Calculated properties

SmCuSn (space group P63mc); r2SCAN with spin–orbit coupling (remark: The undoped crystal's own electrons and holes change the coefficient by 10 μV/K or more up to 10²⁰ per cm³ at 300 K, up to 10²⁰ at 600 K and up to 10²¹ at 900 K, and the second set's often at heavier doping and lower temperature too. Those values, of which some even have their sign reversed, hang on the overlap, and on giving electrons and holes the same relaxation time. r2SCAN can close a real gap. In the DFT code and without spin-orbit coupling, HSE06 gives these bands no gap); equilibrium electron-hole pair density of the undoped crystal at 300 K 3.4e+20 cm^-3; equilibrium electron-hole pair density of the undoped crystal at 600 K 3.7e+20 cm^-3; equilibrium electron-hole pair density of the undoped crystal at 900 K 4.3e+20 cm^-3
BaCa2S3 (space group Immm); GGA-PBEsol; formation energy per atom -2.1 eV atom⁻¹
Ca6NiSb2 (space group P-62m); r2SCAN+rVV10; distance to the convex hull 72 meV per atom; E_coh per atom 3.30 eV atom⁻¹; density 3.41 g/cm3; formation energy per atom including spin-orbit coupling -0.660 eV atom⁻¹
MnPt9Ga2 (space group P4/mmm); r²SCAN; magnetization M 0.4 μB per atom